r2SCAN+rVV10 gives PrAsTe in Pnma a C11 of 113 GPa, a C12 of 50.3 GPa, a C13 of 40.6 GPa, a C22 of 122 GPa, a C23 of 35.7 GPa and a C33 of 116 GPa.
r2SCAN predicts that K2O12P4Sr in No. 82 has a C11 of 66.7 GPa, a C12 of 5.0 GPa, a C13 of 12.5 GPa, a C33 of 64.9 GPa, a C44 of 21.4 GPa and a C66 of 20.2 GPa.
r2SCAN predicts that Ge2RuSm2 in No. 12 has a C46 of -2.5 GPa.
r2SCAN predicts that As2PtSi3 in No. 1 has a C24 of -27.0 GPa, a C25 of -22.5 GPa, a C26 of 10.4 GPa, a C34 of 14.9 GPa, a C35 of 13.2 GPa and a C36 of -6.6 GPa.
r2SCAN gives CGd6Mg23 in No. 225 a C11 of 64.5 GPa, a C12 of 31.0 GPa and a C44 of 36.4 GPa.
r2SCAN predicts that N4Sr4Zr in No. 2 has a C24 of 9.4 GPa, a C25 of -3.6 GPa, a C26 of 0.4 GPa, a C34 of 13.7 GPa, a C35 of -11.7 GPa and a C36 of 8.7 GPa.
r2SCAN gives Al12CoCr in No. 38 a C44 of 72.6 GPa, a C55 of 66.8 GPa and a C66 of 50.9 GPa.
r2SCAN predicts that Ag2NiO2Se2Sr2 in No. 139 has a C11 of 152 GPa, a C12 of 72.1 GPa, a C13 of 46.2 GPa, a C33 of 86.3 GPa, a C44 of 38.1 GPa and a C66 of 59.6 GPa.
r2SCAN predicts that Cs3HO8S2 in No. 12 has a C46 of -4.3 GPa.
r2SCAN predicts that Ag6InMg5 in No. 71 has a C44 of 56.3 GPa, a C55 of 15.3 GPa and a C66 of 56.0 GPa.
r2SCAN gives SiZnZr2 in No. 11 a C46 of 21.3 GPa.
r2SCAN gives Nb2RhTi3 in No. 65 a C11 of 214 GPa, a C12 of 155 GPa, a C13 of 122 GPa, a C22 of 217 GPa, a C23 of 125 GPa and a C33 of 196 GPa.
r2SCAN predicts that AgAl5 in No. 2 has a C45 of 0.3 GPa, a C46 of -1.0 GPa and a C56 of 3.3 GPa.
r2SCAN gives CaO2 in No. 71 a C11 of 165 GPa, a C12 of 80.5 GPa, a C13 of 68.5 GPa, a C22 of 157 GPa, a C23 of 30.3 GPa and a C33 of 245 GPa.
r2SCAN+rVV10 gives KP2SbSe6 in No. 4 a C46 of 3.2 GPa.
r2SCAN+rVV10 gives Ba2LaSe4Sr in No. 10 a C46 of 16.4 GPa.